Computed values

Cs4PtTe [P4/mmm] by r²SCAN shifted to the HSE06 gap -> long-wavelength refractive index 2.06, electronic contribution to the dielectric constant 4.26, index of refraction n for 589 nm light 2.27, Δn (long-wavelength limit) 0.001, optical anisotropy Δn (589 nm) 0.018, E_onset (direct absorption, α = 1/μm) 2.45 eV
RhMoO4 [I4_1md] by r²SCAN+U shifted to the HSE06 gap -> long-wavelength refractive index 3.23, electronic contribution to the dielectric constant 10.4, index of refraction n for 589 nm light 4.00, Δn (long-wavelength limit) 0.101, optical anisotropy Δn (589 nm) 1.277, E_onset (direct absorption, α = 1/μm) 1.60 eV
Cs2TlTiBr6 [P-1] by r²SCAN+U+rVV10 shifted to the HSE06 gap -> long-wavelength refractive index 1.90, electronic contribution to the dielectric constant 3.62, index of refraction n for 589 nm light 1.97, Δn (long-wavelength limit) 0.025, optical anisotropy Δn (589 nm) 0.028, E_onset (direct absorption, α = 1/μm) 2.84 eV
Cm4VO4Se4 [C2/m] by r²SCAN shifted to the HSE06 gap -> long-wavelength refractive index 2.65, electronic contribution to the dielectric constant 7.03, index of refraction n for 589 nm light 2.81, Δn (long-wavelength limit) 0.187, optical anisotropy Δn (589 nm) 0.620, E_onset (direct absorption, α = 1/μm) 1.91 eV
MgIn2Te4 [I-42m] by r²SCAN+rVV10 shifted to the HSE06 gap -> long-wavelength refractive index 2.78, electronic contribution to the dielectric constant 7.72, index of refraction n for 589 nm light 3.22, Δn (long-wavelength limit) 0.039, optical anisotropy Δn (589 nm) 0.150, E_onset (direct absorption, α = 1/μm) 1.59 eV
C13H9CdNO4 [C2/c] by r²SCAN+rVV10 shifted to the HSE06 gap -> long-wavelength refractive index 1.73, electronic contribution to the dielectric constant 3.01, index of refraction n for 589 nm light 1.78, Δn (long-wavelength limit) 0.355, optical anisotropy Δn (589 nm) 0.397, Vd 24
CdInGaTe2Se2 [C2] by r²SCAN+rVV10 shifted to the HSE06 gap -> long-wavelength refractive index 2.73, electronic contribution to the dielectric constant 7.47, index of refraction n for 589 nm light 3.13, Δn (long-wavelength limit) 0.052, optical anisotropy Δn (589 nm) 0.085, E_onset (direct absorption, α = 1/μm) 1.97 eV
K2NaPaO4 [P2/m] by r²SCAN shifted to the HSE06 gap -> long-wavelength refractive index 1.75, electronic contribution to the dielectric constant 3.05, index of refraction n for 589 nm light 1.77, Δn (long-wavelength limit) 0.122, optical anisotropy Δn (589 nm) 0.129, Vd 45